| Crystal | Symmetry | Theory | Result |
|---|---|---|---|
| C13H13N3O6 | P-1 | r²SCAN+rVV10 shifted to the HSE06 gap | refractive index at 589 nm (at 33° from c) 1.60; refractive index at 589 nm (at 35° from b) 1.84; refractive index at 589 nm (at 35° from a) 1.92 |
| Ba3GdScS6 | R-3c | r²SCAN+rVV10 shifted to the HSE06 gap | refractive index at 589 nm (across c) 2.41; refractive index at 589 nm (along c) 2.59 |
| BiSc2NbO8 | Cmmm | r²SCAN shifted to the HSE06 gap | refractive index at 589 nm (along a) 2.50; refractive index at 589 nm (along b) 2.15; refractive index at 589 nm (along c) 2.45 |
| C12H8O14Sr2 | P-1 | r²SCAN+rVV10 shifted to the HSE06 gap | refractive index at 589 nm (at 14° from a) 1.59; refractive index at 589 nm (at 29° from b) 1.77; refractive index at 589 nm (at 47° from c) 1.82 |
| SrV2O6 | C2/m | r²SCAN shifted to the HSE06 gap | refractive index at 589 nm (along b) 1.95; refractive index at 589 nm (at 4° from c) 1.98; refractive index at 589 nm (nearly perpendicular to the bc plane) 2.08 |
| Sr3AlAs3 | Pnma | r²SCAN+rVV10 shifted to the HSE06 gap | refractive index at 589 nm (along a) 3.26; refractive index at 589 nm (along b) 3.36; refractive index at 589 nm (along c) 3.31 |
| Cs3Ho3US8 | R-3m | r²SCAN+rVV10 shifted to the HSE06 gap | refractive index at 589 nm (across c) 2.18; refractive index at 589 nm (along c) 2.05 |
| Na2LaAcS4 | P2/m | r²SCAN+rVV10 shifted to the HSE06 gap | refractive index at 589 nm (perpendicular to the bc plane) 2.22; refractive index at 589 nm (along b) 2.34; refractive index at 589 nm (along c) 2.34 |